DFT results

Q: What does r2SCAN meta-GGA give for the 121Sb Mössbauer spectrum of Sb6O7(SO4)2 (Ccc2)?
A: The average Mössbauer isomer shift (IS) referenced to InSb is -6.32 mm/s.

Q: What does r2SCAN+rVV10 give for the 121Sb Mössbauer spectrum of Sr3Pt4Sb4 (Immm, orthorhombic)?
A: The average Mössbauer isomer shift (IS) referenced to InSb is 0.75 mm/s.

Q: What does r2SCAN+rVV10 give for the 121Sb Mössbauer spectrum of Ba2Au3InSb4 (P-4m2)?
A: The average Mössbauer isomer shift (IS) referenced to InSb is -0.68 mm/s.

Q: What does r2SCAN+rVV10 give for the 121Sb Mössbauer spectrum of Ca8Sb5S (I-4)?
A: The average Mössbauer isomer shift (IS) referenced to InSb is 1.26 mm/s.

Task: estimate the r2SCAN meta-GGA result for the 121Sb Mössbauer spectrum of SmCoSb2 (P4/nmm, tetragonal).
Answer: average Mössbauer isomer shift (IS) referenced to InSb 0.18 mm/s

Q: What does r2SCAN+rVV10 give for the 121Sb Mössbauer spectrum of La4SnSb2Te (I-4m2, tetragonal)?
A: The average Mössbauer isomer shift (IS) referenced to InSb is 1.03 mm/s.